First-principles data

* Sn2NbPbO6 (P4mm): PBEsol+DMFT electronic heat capacity coefficient γ 4.50 mJ/(mol K²)
* Ta2Co2Ag (P4/mbm): PBEsol+DMFT electronic heat capacity coefficient γ 10.715 mJ/(mol K²)
* Nb2Au4Cd3 (P-3m1): PBEsol+DMFT electronic heat capacity coefficient γ 16.848 mJ/(mol K²)
* TaWCo4 (P-3m1): PBEsol+DMFT electronic heat capacity coefficient γ 28.554 mJ/(mol K²)
* TaNbSnTe6 (Cm): PBEsol+DMFT electronic heat capacity coefficient γ 8.514 mJ/(mol K²)
* LaCoIr (Imma), P = 20 GPa: PBEsol+DMFT electronic heat capacity coefficient γ 6.489 mJ/(mol K²)
* TiAgIn, (11-20) film, film thickness ~9 Å: PBEsol+DMFT electronic heat capacity coefficient γ 8.916 mJ/(mol K²)
* TiHfTaGe6 (P2): PBEsol+DMFT electronic heat capacity coefficient γ 6.606 mJ/(mol K²)